Q: What does r2SCAN+rVV10 give for a TaIr3 (110) [Pm-3m]/ZnSiAs2 (110) [I-42d] stack (remark: this method failed a lab check: work of separation)?
A: The interface separation energy is 3.67 J/m².